Simulation summary

Q: What does r2SCAN give for YPt3Al2 in P63/mmc?
A: The electronic density of states N(E_F) with SO coupling is 0.27 per eV per atom and the E_coh with spin-orbit coupling is 5.68 eV per atom.

Task: estimate the r2SCAN with spin–orbit coupling result for monoclinic bismuth indium sulfide BiInS2 in C2/c, #15 (remark: The undoped crystal's own electrons and holes change the coefficient by 10 μV/K or more up to 10²¹ per cm³ at 300 K, up to 10²¹ at 600 K and up to 10²¹ at 900 K, and the second set's often at heavier doping and lower temperature too. Those values, of which some even have their sign reversed, hang on the overlap, and on giving electrons and holes the same relaxation time. r2SCAN can close a real gap. HSE06 gives these bands no gap).
Answer: Seebeck coefficient along the most conductive principal axis at 300 K without doping -1 μV K⁻¹, Seebeck coefficient along the most conductive principal axis at 600 K without doping -2 μV K⁻¹, undoped Seebeck coefficient along the second-best conducting direction at 300 K -2 μV K⁻¹, undoped Seebeck coefficient along the second-best conducting direction at 600 K -4 μV K⁻¹ and undoped Seebeck coefficient along the second-best conducting direction at 900 K -6 μV K⁻¹

Task: estimate the r2SCAN+rVV10 result for rhombohedral intermetallic Sr3LaBi3 in R3c, #161.
Answer: atomic volume 36.3 Å³ per atom

Task: estimate the r2SCAN result for YbCrMnP2 in I-4m2.
Answer: ρλ figure of merit along the worst transport axis 26.3 ×10⁻¹⁶ Ω m² and charge-current spin polarization P_j -47 %

Q: What does r2SCAN give for hexagonal intermetallic Mg3RhIn3 in P63/mmc, #194?
A: The electric field gradient (EFG) V_zz at indium nuclei is -4.53 ×10²¹ V/m², the EFG asymmetry parameter η at the In site is 0.81, the In quadrupolar coupling constant C_Q (absolute value) is 84.6 MHz and the highest ν_NQR(In) is 13.3 MHz.

Task: estimate the PBEsol result for monoclinic Zn2Al2N2SO in Pm, #6.
Answer: average Al-site bond length (3 nearest neighbors) 1.865 angstrom

Task: estimate the r2SCAN and r2SCAN+rVV10 result for cubic silver niobium selenide Ag3NbSe4 in P-43m, #215 (remark: signs depend on the cell's orientation).
Answer: electro-optical coefficient r41 0.39 pm/V

Q: What does r2SCAN with HSE06 band edges give for Si on N's site in Sr3Co(CN)3 in P63/m (in the growth that favours it most) (remark: further charges may be stable)?
A: The defect formation energy at the valence band maximum (q = 0) is 2.87 eV and the defect formation energy at the valence band maximum (q = -1) is 3.68 eV.